Crystal, Space group, Case, Functional, Remark, Result
orthorhombic Bi₃CoMn, Cmmm, -, PBEsol+DMFT, -, largest persistent d-electron local moment in the paramagnet 3.862 Bohr magnetons; largest instantaneous d-shell magnetic moment 3.948 Bohr magnetons
PdPtSn, P21/m, -, DFT-r2SCAN, -, heat of formation -0.48 eV/atom
trigonal Sn₂CuNiCo, P3m1, -2% biaxial strain in the (11-20) plane, HISS, -, electronic DOS in a window of about ±0.2 eV centered on the Fermi energy 0.338 states/eV per atom; strain energy 9.934 meV per atom; avg. in-plane stress (+ = tension) -5.476 GPa
triclinic BaAl₂P₄O₁₄, P1̄, -, DFT-r2SCAN, -, "single-axis rms displacement u_rms (Ba, 0 K) 0.041 Å; single-axis rms displacement u_rms (Al, 0 K) 0.043 Å; single-axis rms displacement u_rms (P, 0 K) 0.038 Å; single-axis rms displacement u_rms (O, 0 K) 0.055 Å"
hexagonal Al₂Ag₃La, P6/mmm, "(0001) surface, LaAl₂ termination above 3 Ag", DFT-r2SCAN, -, electron work function 3.48 eV
Ir(111) [Fm3̄m] on a BaTiF₆(112̄0) [R3̄m] substrate, -, -, r2SCAN+rVV10, this method failed a lab check: work of separation, interfacial work of separation 0.486 J m-2
Cu2CrTi3(PO4)6, R3, -, DFT-HSE06, -, computed energy gap for one spin direction 3.60 eV
monoclinic PtBa₃O₆, C2/m, -, DFT-HSE06, -, computed electronic band gap 0.49 eV